With r2SCAN, we obtain for cubic DyGa3 (Pm-3m, no. 221) an unscreened Drude plasma energy of 7.18 eV, a position of the lowest plasmon resonance of 14.35 eV, a plasmonic FOM (−Re ε/Im ε) at 633 nm of 0.36, a solar absorptance α_s (opaque) of 29 %, a T_lum (film thickness 10 nm) of 12 % and an interband ε_2 averaged over 800–2500 nm of 30.
With r2SCAN, we obtain for tetragonal ScAl2Sn (I4/mmm, no. 139) an unscreened Drude plasma energy of 5.29 eV, a smallest principal value of unscreened ħω_p of 5.23 eV, a position of the lowest plasmon resonance of 14.98 eV, a solar absorptance α_s (opaque) of 36 %, a T_lum (film thickness 10 nm) of 9 % and an energy width ΔE of the hyperbolic window of 0.00 eV.
Calculations on monoclinic Y6AgS5 (C2/m, no. 12) with r2SCAN yield an unscreened Drude plasma energy of 2.71 eV, a smallest principal value of unscreened ħω_p of 2.34 eV, a position of the lowest plasmon resonance of 15.38 eV, a plasmonic FOM (−Re ε/Im ε) at 633 nm of 0.92, a solar absorptance α_s (opaque) of 40 % and a T_lum (film thickness 10 nm) of 46 %.
With r2SCAN, we obtain for orthorhombic Ta2MnB2 (Immm, no. 71) an unscreened Drude plasma energy of 3.41 eV, a smallest principal value of unscreened ħω_p of 2.75 eV, a position of the lowest plasmon resonance of 23.31 eV, a solar absorptance α_s (opaque) of 43 %, a T_lum (film thickness 10 nm) of 25 % and an energy width ΔE of the hyperbolic window of 0.00 eV.
With r2SCAN, we obtain for La2Zn4Al3Ge (P-4m2) an unscreened Drude plasma energy of 3.69 eV, a smallest principal value of unscreened ħω_p of 2.71 eV, a position of the lowest plasmon resonance of 13.32 eV, a plasmonic FOM (−Re ε/Im ε) at 633 nm of 0.10, a solar absorptance α_s (opaque) of 38 % and a T_lum (film thickness 10 nm) of 18 %.
With r2SCAN, we obtain for tetragonal Ba2Pt4CuIn3 (P-4m2, no. 115) an unscreened Drude plasma energy of 4.20 eV, a smallest principal value of unscreened ħω_p of 2.89 eV, a position of the lowest plasmon resonance of 10.51 eV, a plasmonic FOM (−Re ε/Im ε) at 633 nm of 0.44, a solar absorptance α_s (opaque) of 39 % and a T_lum (film thickness 10 nm) of 37 %.
With r2SCAN, we obtain for orthorhombic Sr3Rh2Au2Ge4 (Immm, no. 71) an unscreened Drude plasma energy of 3.03 eV, a smallest principal value of unscreened ħω_p of 2.09 eV, a position of the lowest plasmon resonance of 13.29 eV, a plasmonic FOM (−Re ε/Im ε) at 633 nm of 0.05, a solar absorptance α_s (opaque) of 48 % and a T_lum (film thickness 10 nm) of 36 %.
With r2SCAN, we obtain for orthorhombic VCrNiIr (Pmmm, no. 47) an unscreened Drude plasma energy of 5.35 eV, a smallest principal value of unscreened ħω_p of 4.89 eV, a position of the lowest plasmon resonance of 12.32 eV, a solar absorptance α_s (opaque) of 35 %, a T_lum (film thickness 10 nm) of 9 % and an energy width ΔE of the hyperbolic window of 0.00 eV.